DFT-r2SCAN predicts that La2ZrPt4Ga3 (P-4m2) has an unscreened Drude plasma energy of 3.43 eV, a smallest eigenvalue of the unscreened plasma frequency tensor of 1.43 eV, a lowest plasmon energy of 13.46 eV, a solar absorptivity of the opaque material of 44 %, a T_vis of a 10 nm film of 31 % and a hyperbolic bandwidth of 0.00 eV.
r2SCAN+rVV10 with HSE06 band edges predicts that Ba2NF(10-14) on a SiGe(110) substrate has a valence band discontinuity ΔEv (positive if higher in Ba2NF) of -0.601 eV and a conduction band discontinuity ΔEc (positive if higher in Ba2NF) of 0.229 eV.
DFT-r2SCAN gives orthorhombic NdGaO3 an electric field gradient Vzz at Ga of 0.73 ×10²¹ V/m², an EFG asymmetry parameter η at the Ga site of 0.97, a modulus of the gallium nuclear quadrupole coupling e²Qq/h of 3.02 MHz and a maximum gallium nuclear quadrupole resonance (NQR) frequency of 1.73 MHz.
r2SCAN+rVV10 predicts that AgMn2SnSe4 (No. 121) has a bandgap calculated with spin–orbit coupling (SOC) of 0.00 eV.